Simulation summary

At the DFT-PBE level, MgGeO$_3$ ilmenite shows a cell volume V (hexagonal axes, 30 atoms) of 302.7 Å³ and a volume per atom of 10.09 Å³.

According to SevenNet-0 (machine-learned potential), Hf2SSeTe2 (C2/m) has a unit cell volume (24 atoms) of 673.2 Å³.

According to DFT-r2SCAN, TlAg$_2$S$_2$ (I4/mmm, No. 139) has a cell volume V of 226.3 Å³, a number of formula units Z of 2 and a volume per atom of 22.63 Å³.

According to PW91, ScYO$_3$ (R3c, No. 161) has a volume of the conventional unit cell (hexagonal axes, 30 atoms) of 391.4 Å³.

According to DFT-PBEsol, NaO$_3$ (P2$_1$, No. 4) has a volume of the unit cell (Z = 2) of 107.4 Å³.

At the DFT-r2SCAN level, LiAlS$_2$ (R-3m, No. 166) shows a cell volume V (hexagonal axes, 12 atoms) of 233.8 Å³.

At the r2SCAN+D4 level, B$_3$PN$_2$ (Cmc2$_1$, No. 36) shows a volume of the unit cell (24 atoms) of 183.3 Å³.

At the DFT-PBEsol level, fcc Nb shows a volume of the unit cell of 72.28 Å³ and a number of atoms in the cell of 4.